## Y3MgIn (space group Cmcm)
r2SCAN results
surface energy of the lowest termination of the easiest face: 0.94 J/m²

## trigonal TlAgNpCl₆ (space group P3̄1c)
r2SCAN+rVV10 results
volume: 31 Å³/atom